Simulation summary

Fddd SrN6 (001) grown on Cmcm tin selenide (010) | r²SCAN+rVV10 | separation work 0.188 J/m^2 | shortest nearest-neighbor distance across the interface 3.30 Å | interface dipole Δ -0.169 eV
platinum (111) in contact with hafnium monosilicide (210) (FeB type) | r²SCAN+rVV10 (remark: this method failed its lab check) | ideal work of separation (W_sep) 4.76 J/m^2 | work of adhesion W_ad (at most 2γ_metal) 4.20 J/m^2 | angle of contact 0 °
P63/mmc ruthenium (0001) grown on P-4m2 HgCdTe2 (100) [zincblende (110)] | r²SCAN+rVV10 (remark: this method failed a lab check: work of separation) | separation work 1.86 J/m^2
thallium (0001) in contact with osmium diboride (210) (ruthenium diboride type) | r²SCAN+rVV10 | ideal work of separation (W_sep) 1.51 J/m^2 | work of adhesion W_ad (at most 2γ_metal) 0.94 J/m^2 | angle of contact 0 ° | interfacial distance 1.77 Å
Pnma TaVO5 (100) grown on Fm-3m lithium chloride (100) | r²SCAN+rVV10 | separation work 0.168 J/m^2 | shortest nearest-neighbor distance across the interface 2.07 Å | interface dipole Δ -0.475 eV
I4/mmm Na2HgO2 (001) grown on Fm-3m rubidium hexachlorostannate (100) | r²SCAN+rVV10 | separation work 0.183 J/m^2 | shortest nearest-neighbor distance across the interface 2.81 Å | interface dipole Δ -0.214 eV
P-3m1 SnSe2(0001) on C2/c NdNbO4(22-1) | r²SCAN+rVV10 | separation work 0.440 J/m^2 | shortest nearest-neighbor distance across the interface 2.63 Å | interface dipole Δ -0.137 eV
P4/mmm MnGa (110) grown on R-3m Pt2Te3 (0001) | r²SCAN+rVV10 | separation work 0.996 J/m^2 | shortest nearest-neighbor distance across the interface 2.62 Å | work function difference (MnGa minus Pt2Te3) -0.132 eV